Computed values

compound, symmetry, system, method, remark, result
La2PTe, P4/mmm, -, optB88-vdW, -, atomic volume 31.2 Å³/atom
NiCuSn2, #164, -, DFT (PBE), -, mean density of states in a window of roughly ±0.2 eV centred on E_F 0.406 states/eV per atom; ⟨v_F⟩ 8.349 10⁵ m/s
Ru3B5, #187, -, r2SCAN meta-GGA, -, volumetric mass density 8.08 g/cc; energy relative to the most stable decomposition products 6 meV/atom; E_coh 6.56 eV atom⁻¹; density of states at the Fermi level 0.23 per eV per atom
Hg4Sb4O5Br6, #14, -, "an independent-particle absorption spectrum (r2SCAN, shifted to HSE06's gap)", -, 589 nm birefringence 0.418; index of refraction at 589 nm 2.23; theoretical offset of the absorption edge above E_g 0.01 eV
KMnHS, #9, -, r2SCAN+rVV10, -, maximum altermagnetic spin splitting 0.36 eV; average AM spin splitting 0.064 eV; energy of the lowest non-altermagnetic order relative to the lowest altermagnetic order 52.8 meV per magnetic atom
EuPt5H3, #183, -, r2SCAN meta-GGA, -, volumetric mass density 14.89 g/cc; energy relative to the most stable decomposition products 97 meV/atom; E_coh 4.52 eV atom⁻¹; density of states at the Fermi level 0.61 per eV per atom
Nb2FeB2H, #127, -, r2SCAN meta-GGA, -, shear modulus G 172 GPa; Young's modulus (Y) 421 GPa
CdZn2PBr3, #6, -, r2SCAN+rVV10, -, static dielectric constant ε_0 8.3
KAuSe2, #127, -, r2SCAN+rVV10, -, static dielectric constant ε_0 9.9
K3InP2, Ibam, -, HSEsol, -, E_form -0.45 eV atom⁻¹
K4GeO4 (potassium orthogermanate), #121, -, r2SCAN meta-GGA, -, net magnetic moment μ 0.00 μB/atom
BaOsO3, Pm-3m, -, r2SCAN meta-GGA, -, E_form -1.90 eV atom⁻¹
SiCH2Br2, C2/m, -, r2SCAN+rVV10, -, atomic volume 19.6 Å³/atom
cubic zinc selenide, -, "+2% biaxial strain in the (001) plane, other dimensions held", DFT (PBEsol), -, mean distance to the closest neighbouring atom 2.471 angstrom; shortest Zn–neighbor distance in the first coordination shell 2.471 angstrom; largest Zn–ligand distance in the first coordination shell 2.471 angstrom
ErRh3B2, #191, -, DFT (PBE), -, volumetric mass density 10.47 g/cc; energy relative to the most stable decomposition products 0 meV/atom; density of states at the Fermi level 0.38 per eV per atom
ZnIn2, Fm-3m, -, DFT (PBEsol), doubtful, electron-phonon coupling strength λ 0.548